CoSi(100) deposited on TaP(101) by r2SCAN+rVV10 → interface separation energy 3.23 J/m2, shortest nearest-neighbour distance across the interface 2.08 angstrom, Φ(CoSi) − Φ(TaP) -0.100 eV
Al5C3N(0001) deposited on AlInAs2(112) [zincblende (110)] by r2SCAN+rVV10 → interface separation energy 0.45 J/m2, shortest nearest-neighbour distance across the interface 2.19 angstrom, interface dipole -0.81 eV